DFT results

According to DFT-HSE06, the carbon-arsenic pair (CSi–AsSi) in Si has a net spin magnetic moment m_s at defect charge +1 of 0 Bohr magnetons, a net spin magnetic moment m_s at defect charge 0 of 1 Bohr magnetons and a net spin magnetic moment m_s at defect charge -1 of 0 Bohr magnetons.